Computed values

crystal, space group, theory, remark, enthalpy of formation [eV atom⁻¹], lab value
ZrW₂VC₄, "C2/m, monoclinic", r2SCAN, "doubtful: the cells may differ in a second way, such as a distortion that only some of them made, so their differences needn't come from the stated change", -0.3, -
B8 AlP, -, LDA, -, -0.4, "AlP (F-43m): formation enthalpy -166.5 kJ/mol (single crystal, 298 K)"
Rb₄Au₃Br, "Im-3m, cubic", r2SCAN, -, -0.7, -
La₂Ni₄ZnSb₃, "P-4m2, tetragonal", r2SCAN, -, -0.7, -
Sr₂PrCu₂GaO₇, "Ima2, orthorhombic", r2SCAN+U, -, -2.4, -
LiMnGa₂O₄(OH)₆, "P31m, trigonal", r2SCAN, -, -1.4, -
Co₂Sn₂Ge, "P6/mmm, hexagonal", r2SCAN, -, 0.0, -
Cs2FeSe2, Ibam, PBEsol, -, -0.8, -
YCuSe₂, "R-3m, rhombohedral", LDA, -, -1.0, -
Ag₂CdGeTe₄, "I-4m2, tetragonal", r2SCAN, -, -0.1, -
TaVSe₄, "C2/m, monoclinic", r2SCAN+rVV10, -, -0.9, -
ZrSnTe₄, "P3m1, trigonal", rVV10, -, -0.4, -
Sr₂Cu₃GaGe₄, "P-4m2, tetragonal", r2SCAN, -, -0.4, -
SrCu₂O₄, "I4₁/a, tetragonal", AM05, -, -1.3, -
In₂Ga₅P₃As₄, "R3m, rhombohedral", LDA, doubtful: it includes the strain energy of another functional's geometry, -0.3, -
Ni₂WO₆, "P-3, trigonal", r2SCAN+U, -, -1.5, -